According to DFT-r2SCAN, Li2La2Ge3 (space group Cmcm) has a bulk elastic modulus of 62 GPa. According to PET-MAD-S 1.6 (machine-learned potential), monoclinic Na2AgAuF4 (space group Pm) has a bulk elastic modulus of 65 GPa.